Sn₃In [No. 122]; r²SCAN; E_form 0.09 eV per atom
SnInCu [No. 216]; r²SCAN; E_form -0.01 eV per atom
GaNbHfC [No. 6]; PET-MAD-S 1.6 (machine-learned potential); E_form -0.75 eV per atom
Mg6SnO8 [Fm-3m]; r2SCAN+rVV10; E_form -2.75 eV per atom